Task: estimate the r2SCAN+SOC result for conduction-band electrons in monoclinic NaInCr₂O₈·2H₂O (C2/m).
Answer: Seebeck coefficient at 600 K and a carrier concentration of 1e+18 cm⁻³ -800 μV K⁻¹, Seebeck coefficient at 600 K and a carrier concentration of 1e+19 cm⁻³ -602 μV K⁻¹, Seebeck coefficient at 600 K and a carrier concentration of 1e+20 cm⁻³ -404 μV K⁻¹ and Seebeck coefficient at 600 K and a carrier concentration of 1e+21 cm⁻³ -204 μV K⁻¹

Task: estimate the HSE06+SOC result for conduction-band electrons in tetragonal AgF₄Y (P4/mmm).
Answer: Seebeck coefficient at 600 K and a carrier concentration of 1e+18 cm⁻³ -512 μV K⁻¹, Seebeck coefficient at 600 K and a carrier concentration of 1e+19 cm⁻³ -316 μV K⁻¹ and Seebeck coefficient at 600 K and a carrier concentration of 1e+20 cm⁻³ -138 μV K⁻¹

Q: What does HSE06+SOC give for conduction-band electrons in monoclinic I₂MgO₆ (P2₁)?
A: The Seebeck coefficient at 600 K and a carrier concentration of 1e+18 cm⁻³ is -710 μV K⁻¹, the Seebeck coefficient at 600 K and a carrier concentration of 1e+19 cm⁻³ is -512 μV K⁻¹, the Seebeck coefficient at 600 K and a carrier concentration of 1e+20 cm⁻³ is -314 μV K⁻¹ and the Seebeck coefficient at 600 K and a carrier concentration of 1e+21 cm⁻³ is -127 μV K⁻¹.

Q: What does HSE06+SOC give for conduction-band electrons in triclinic CsS₃ (P1̄)?
A: The Seebeck coefficient at 600 K and a carrier concentration of 1e+18 cm⁻³ is -656 μV K⁻¹, the Seebeck coefficient at 600 K and a carrier concentration of 1e+19 cm⁻³ is -458 μV K⁻¹, the Seebeck coefficient at 600 K and a carrier concentration of 1e+20 cm⁻³ is -261 μV K⁻¹ and the Seebeck coefficient at 600 K and a carrier concentration of 1e+21 cm⁻³ is -86 μV K⁻¹.

Q: What does HSE06+SOC give for holes in Ca2ZnMoO6 (P21/c)?
A: The Seebeck coefficient at 600 K and a carrier concentration of 1e+18 cm⁻³ is 845 μV K⁻¹, the Seebeck coefficient at 600 K and a carrier concentration of 1e+19 cm⁻³ is 647 μV K⁻¹, the Seebeck coefficient at 600 K and a carrier concentration of 1e+20 cm⁻³ is 449 μV K⁻¹ and the Seebeck coefficient at 600 K and a carrier concentration of 1e+21 cm⁻³ is 253 μV K⁻¹.

Q: What does HSE06+SOC give for holes in rhombohedral Li₈Nb₇O₂₄Ta (R3)?
A: The Seebeck coefficient at 600 K and a carrier concentration of 1e+18 cm⁻³ is 829 μV K⁻¹, the Seebeck coefficient at 600 K and a carrier concentration of 1e+19 cm⁻³ is 631 μV K⁻¹, the Seebeck coefficient at 600 K and a carrier concentration of 1e+20 cm⁻³ is 434 μV K⁻¹ and the Seebeck coefficient at 600 K and a carrier concentration of 1e+21 cm⁻³ is 245 μV K⁻¹.

Q: What does r2SCAN+SOC give for holes in La2O3 (R-3c)?
A: The Seebeck coefficient at 600 K and a carrier concentration of 1e+18 cm⁻³ is 809 μV K⁻¹, the Seebeck coefficient at 600 K and a carrier concentration of 1e+19 cm⁻³ is 611 μV K⁻¹, the Seebeck coefficient at 600 K and a carrier concentration of 1e+20 cm⁻³ is 412 μV K⁻¹ and the Seebeck coefficient at 600 K and a carrier concentration of 1e+21 cm⁻³ is 216 μV K⁻¹.

Task: estimate the HSE06+SOC result for conduction-band electrons in triclinic C₈H₈CaO₈ (P1̄).
Answer: Seebeck coefficient at 600 K and a carrier concentration of 1e+18 cm⁻³ -667 μV K⁻¹, Seebeck coefficient at 600 K and a carrier concentration of 1e+19 cm⁻³ -469 μV K⁻¹, Seebeck coefficient at 600 K and a carrier concentration of 1e+20 cm⁻³ -275 μV K⁻¹ and Seebeck coefficient at 600 K and a carrier concentration of 1e+21 cm⁻³ -108 μV K⁻¹

Q: What does HSE06+SOC give for holes in orthorhombic In₄Se₃ (Pnnm)?
A: The Seebeck coefficient at 600 K and a carrier concentration of 1e+18 cm⁻³ is 445 μV K⁻¹, the Seebeck coefficient at 600 K and a carrier concentration of 1e+19 cm⁻³ is 254 μV K⁻¹, the Seebeck coefficient at 600 K and a carrier concentration of 1e+20 cm⁻³ is 96 μV K⁻¹ and the Seebeck coefficient at 600 K and a carrier concentration of 1e+21 cm⁻³ is 36 μV K⁻¹.

Q: What does r2SCAN+SOC give for conduction-band electrons in monoclinic double perovskite CaMoO₆Sr₂?
A: The Seebeck coefficient at 600 K and a carrier concentration of 1e+18 cm⁻³ is -715 μV K⁻¹, the Seebeck coefficient at 600 K and a carrier concentration of 1e+19 cm⁻³ is -517 μV K⁻¹, the Seebeck coefficient at 600 K and a carrier concentration of 1e+20 cm⁻³ is -322 μV K⁻¹ and the Seebeck coefficient at 600 K and a carrier concentration of 1e+21 cm⁻³ is -145 μV K⁻¹.

Q: What does r2SCAN+SOC give for conduction-band electrons in orthorhombic AlLuO₃ (Imma)?
A: The Seebeck coefficient at 600 K and a carrier concentration of 1e+18 cm⁻³ is -544 μV K⁻¹, the Seebeck coefficient at 600 K and a carrier concentration of 1e+19 cm⁻³ is -347 μV K⁻¹, the Seebeck coefficient at 600 K and a carrier concentration of 1e+20 cm⁻³ is -164 μV K⁻¹ and the Seebeck coefficient at 600 K and a carrier concentration of 1e+21 cm⁻³ is -48 μV K⁻¹.

Q: What does HSE06+SOC give for electrons in SbS2 (C2/m)?
A: The Seebeck coefficient at 600 K and a carrier concentration of 1e+18 cm⁻³ is -588 μV K⁻¹, the Seebeck coefficient at 600 K and a carrier concentration of 1e+19 cm⁻³ is -392 μV K⁻¹, the Seebeck coefficient at 600 K and a carrier concentration of 1e+20 cm⁻³ is -213 μV K⁻¹ and the Seebeck coefficient at 600 K and a carrier concentration of 1e+21 cm⁻³ is -85 μV K⁻¹.

Q: What does HSE06+SOC give for holes in orthorhombic Ag₂CdGeS₄ (Pna2₁)?
A: The Seebeck coefficient at 600 K and a carrier concentration of 1e+18 cm⁻³ is 688 μV K⁻¹, the Seebeck coefficient at 600 K and a carrier concentration of 1e+19 cm⁻³ is 490 μV K⁻¹, the Seebeck coefficient at 600 K and a carrier concentration of 1e+20 cm⁻³ is 295 μV K⁻¹ and the Seebeck coefficient at 600 K and a carrier concentration of 1e+21 cm⁻³ is 125 μV K⁻¹.

Q: What does r2SCAN+SOC give for electrons in Bi2ZnF8 (C2/m)?
A: The Seebeck coefficient at 600 K and a carrier concentration of 1e+18 cm⁻³ is -736 μV K⁻¹, the Seebeck coefficient at 600 K and a carrier concentration of 1e+19 cm⁻³ is -538 μV K⁻¹, the Seebeck coefficient at 600 K and a carrier concentration of 1e+20 cm⁻³ is -340 μV K⁻¹ and the Seebeck coefficient at 600 K and a carrier concentration of 1e+21 cm⁻³ is -150 μV K⁻¹.

Task: estimate the r2SCAN+SOC result for conduction-band electrons in trigonal AlBaHSi (P3m1) (remark: The undoped crystal's own electrons and holes change the coefficient by 10 μV/K or more up to 10¹⁸ per cm³ at 900 K, and the second set's often at heavier doping and lower temperature too. Those values hang on the gap, and on giving electrons and holes the same relaxation time. r2SCAN usually makes a gap too narrow. HSE06 gives these bands a gap of 1.18 eV).
Answer: Seebeck coefficient at 600 K and a carrier concentration of 1e+18 cm⁻³ -628 μV K⁻¹, Seebeck coefficient at 600 K and a carrier concentration of 1e+19 cm⁻³ -430 μV K⁻¹, Seebeck coefficient at 600 K and a carrier concentration of 1e+20 cm⁻³ -235 μV K⁻¹ and Seebeck coefficient at 600 K and a carrier concentration of 1e+21 cm⁻³ -73 μV K⁻¹

Task: estimate the HSE06+SOC result for conduction-band electrons in monoclinic Na₃O₄Sb (P2/c).
Answer: Seebeck coefficient at 600 K and a carrier concentration of 1e+18 cm⁻³ -466 μV K⁻¹, Seebeck coefficient at 600 K and a carrier concentration of 1e+19 cm⁻³ -272 μV K⁻¹ and Seebeck coefficient at 600 K and a carrier concentration of 1e+20 cm⁻³ -106 μV K⁻¹